{"compound": "In3GaP3Bi", "space_group": "Cm", "method": "MVS", "remark": "doubtful: the gap is so narrow that the bands may be crossed or inverted", "computed Eg^dir [eV]": 0.037}
{"compound": "Al0.0625Ga0.9375As0.4375Sb0.5625–In0.4375Al0.1875Ga0.375As heterointerface on InP(001)", "method": "HSE06 + spin-orbit coupling", "Ec(In0.4375Al0.1875Ga0.375As) - Ec(Al0.0625Ga0.9375As0.4375Sb0.5625) [eV]": -0.361, "Ev(Al0.0625Ga0.9375As0.4375Sb0.5625) - Ev(In0.4375Al0.1875Ga0.375As) [eV]": 0.502, "computed bandgap of Al0.0625Ga0.9375As0.4375Sb0.5625 [eV]": 0.777, "computed bandgap of In0.4375Al0.1875Ga0.375As [eV]": 0.918}
{"compound": "Fm-3m MgO(100) on P63mc AlN(10-10)", "method": "HSE06", "remark": "this method missed its lab check", "Ev(MgO) - Ev(AlN) [eV]": -1.10, "Ec(MgO) - Ec(AlN) [eV]": -0.05, "lab value": "the interface of AlN with MgO: valence band offset = 0.2 eV (AlN's edge is the higher, film, XPS), conduction band offset = 1.5 eV (MgO's edge is the higher, film, XPS)"}
{"compound": "triclinic K2U3O8(TeO3)2", "space_group": "P-1, no. 2", "method": "r²SCAN", "Frohlich constant for electrons": 20.5, "hole polaron coupling constant (Froehlich alpha)": 7.12, "⟨ħω_LO⟩ [meV]": 42}